Calculated properties

- tetragonal Cu1 Mn1 O6 Sb1 (P4_2nm, tetragonal): r2SCAN+U unit cell volume (18 atoms) 183.4 Å³
- Ge-III: HSEsol unit cell volume 241.7 Å³, number of atoms in the cell 12